Simulation summary

[r2SCAN+rVV10] C8H6ClNO4 (P-1): energy above the ground-state hull = 428 meV per atom, atomisation energy per atom = 4.92 eV/atom, density = 1.73 g/cm³